{"compound": "PoO(SeO3)", "space_group": "Ima2", "method": "DFT-r2SCAN", "energy above hull [meV/atom]": 0.0, "cohesive energy [eV/atom]": 3.64, "density [g/cm³]": 6.23, "formation energy with spin-orbit coupling [eV/atom]": -0.847}
{"compound": "Ca2CuRuO6", "space_group": "C2", "method": "DFT-r2SCAN", "energy above hull [meV/atom]": 58, "cohesive energy [eV/atom]": 5.04, "density [g/cm³]": 5.08}
{"compound": "hexagonal BaBr2", "space_group": "P-62m", "method": "r2SCAN+rVV10", "energy above hull [meV/atom]": 0.0, "cohesive energy [eV/atom]": 4.28, "density [g/cm³]": 4.92, "measured": "BaBr2 (C23, Pnma): density 4.781 g/cm³; BaBr2 (Pnma): cohesive energy 275.8 kcal/mol"}
{"compound": "Gd3NiAlS7", "space_group": "P63", "method": "DFT-r2SCAN", "energy above hull [meV/atom]": 0.0, "cohesive energy [eV/atom]": 5.25, "density [g/cm³]": 5.22}
{"compound": "Ba2Sb2Se5", "space_group": "P21", "method": "r2SCAN+rVV10", "energy above hull [meV/atom]": 3, "cohesive energy [eV/atom]": 3.88, "density [g/cm³]": 5.37, "formation energy with spin-orbit coupling [eV/atom]": -1.260}
{"compound": "RaPbCl4", "space_group": "P4/mmm", "method": "r2SCAN+rVV10", "energy above hull [meV/atom]": 43, "cohesive energy [eV/atom]": 3.84, "density [g/cm³]": 5.08, "formation energy with spin-orbit coupling [eV/atom]": -2.116}
{"compound": "Y2TiTe4", "space_group": "C2/m", "method": "r2SCAN+rVV10", "energy above hull [meV/atom]": 36, "cohesive energy [eV/atom]": 4.78, "density [g/cm³]": 5.67, "formation energy with spin-orbit coupling [eV/atom]": -1.396}
{"compound": "LiCu2F5", "space_group": "Cmcm", "method": "r2SCAN+U", "energy above hull [meV/atom]": 46, "density [g/cm³]": 3.98}
{"compound": "Cs4CaHg3F12", "space_group": "Im-3m", "method": "DFT-r2SCAN", "energy above hull [meV/atom]": 0.0, "cohesive energy [eV/atom]": 3.42, "density [g/cm³]": 6.10, "formation energy with spin-orbit coupling [eV/atom]": -2.578}
{"compound": "BaLuHO2", "space_group": "P3221", "method": "DFT-r2SCAN", "energy above hull [meV/atom]": 0.0, "cohesive energy [eV/atom]": 5.57, "density [g/cm³]": 7.27}
{"compound": "RbKGeSeS2", "space_group": "C2/m", "method": "r2SCAN+rVV10", "energy above hull [meV/atom]": 5, "cohesive energy [eV/atom]": 3.53, "density [g/cm³]": 3.13}
{"compound": "RbTl2IF2", "space_group": "P21/m", "method": "r2SCAN+rVV10", "energy above hull [meV/atom]": 4, "cohesive energy [eV/atom]": 3.30, "density [g/cm³]": 6.45, "formation energy with spin-orbit coupling [eV/atom]": -1.783}